First-principles data

According to r²SCAN, rhombohedral Zr₂GaN (No. 166) has a unit cell volume (hexagonal axes) of 192.7 Å³, a number of formula units Z of 3 and a volume per atom of 16.06 Å³. At the r²SCAN level, tetragonal YMn₄P₂ (No. 136) shows a cell volume V (14 atoms) of 204.1 Å³.